Simulation summary

When Ca4RhZn3 in Pmm2 is calculated with r2SCAN meta-GGA, the 3d-projected local density of states at the Fermi level per eV per calcium atom is 0.51, the 4d-projected local density of states at the Fermi level per eV per rhodium atom is 0.28 and the 3d-projected local density of states at the Fermi level per eV per zinc atom is 0.007.
We ran HSE03 on Cu2IrMg in P4/mmm and found that its electronic DOS in a window of about ±0.2 eV centered on the Fermi energy is 0.446 states/eV per atom and its avg. Fermi velocity vF is 5.581 10⁵ m/s.
When Sr2Ag4GeSb3 in P-4m2 is calculated with r²SCAN+rVV10, the per-atom electron population of the occupied Sb(5s) states is 1.7, the DOS-weighted average of E − EF over occupied Sb 5s states is -9.52 eV, the per-atom electron population of the occupied Sb(5p) states is 4.2 and the DOS-weighted average of E − EF over occupied Sb 5p states is -2.74 eV.
When substitutional europium on the silicon site in SiO2 glass is calculated with HSE06 hybrid DFT (remark: this method missed its lab check; a learned potential made the glass; HSE06 spreads holes too much in silica), the standard deviation of the vertical 0 → -1 trap level above the valence band edge, taken over sites is 0.18 eV, the standard deviation of the vertical -1 → 0 trap level above the valence band edge, taken over sites is 0.12 eV and the standard deviation of the vertical -2 → -1 trap level above the valence band edge, taken over sites is 0.38 eV.
When hole self-trapping in BaSiN2 in Cmce is calculated with r2SCAN meta-GGA (remark: no self-trapped carrier was found), the polaron self-trapping energy is 0.00 eV.
We ran r2SCAN meta-GGA on SrAu4 in C2/m and found that its worst-axis ρ0λ is 18.9 ×10⁻¹⁶ Ω m².
We ran r²SCAN+rVV10 shifted to the HSE06 gap on KBiGeS4 in P21/c and found that its refractive index n for 589 nm light polarised almost normal to the a–b plane is 2.59, its real part of the refractive index for E ∥ b at 589 nm is 2.75 and its 589 nm refractive index along an indicatrix axis inclined at 8° to a is 2.80.
We ran HSE06 hybrid DFT on Si2Se in Cmcm and found that its calculated VBM–CBM gap is 0.57 eV.
We ran r²SCAN+U on MnScWO6 in P4_2nm and found that its average Bader volume of Mn is 7.8 Å³, its average Bader volume of Sc is 8.3 Å³, its average Bader volume of W is 8.6 Å³ and its average Bader volume of O is 12.8 Å³.
When barium calcium tungstate in C2/m is calculated with r2SCAN meta-GGA, the wavenumber of the most intense infrared band is 255 1/cm, the intensity of the strongest infrared line is 1405 km/mol, the sum of IR intensities is 10433 km/mol and the highest LO frequency of the IR-active modes is 720 1/cm.
We ran r²SCAN with spin–orbit coupling on p-type transport in SrCu2O2 in I4_1/amd and found that its Seebeck coefficient at 300 K and a carrier concentration of 1e+18 cm⁻³ is 634 μV/K, its Seebeck coefficient at 300 K and a carrier concentration of 1e+19 cm⁻³ is 437 μV/K, its Seebeck coefficient at 300 K and a carrier concentration of 1e+20 cm⁻³ is 246 μV/K and its Seebeck coefficient at 300 K and a carrier concentration of 1e+21 cm⁻³ is 91 μV/K.
When MgGaAlS4 in I-4 (at 300 K) is calculated with r2SCAN meta-GGA, the phonon frequency at 50% of cumulative κ_lat (grain size 100 nm) is 70 1/cm and the phonon frequency at 90% of cumulative κ_lat (grain size 100 nm) is 144 1/cm.
When elpasolite Rb2NaBiF6 is calculated with r2SCAN meta-GGA, the energy above the hull (EAH) is 16 meV/atom, the E_coh per atom is 3.85 eV/atom, the crystal density is 4.74 g/cm^3 and the heat of formation with spin-orbit effects included is -2.777 eV/atom.
When AuAgCu in Imm2 is calculated with SOGGA, the atomic volume is 14.9 Å³/atom.
We ran r²SCAN+rVV10 on SrEuTe2 in R-3m and found that its distance between the nearest europium and tellurium atoms is 3.28 Å and its distance between the nearest strontium and tellurium atoms is 3.32 Å.
When Sr2AgAu in Amm2 is calculated with r2SCAN meta-GGA, the volume-normalized absorption cross section of a small nanosphere in water (400–700 nm) is 38 μm²/μm³ and the volume-normalized absorption cross section of a small nanosphere in water (700–1350 nm) is 8.2 μm²/μm³.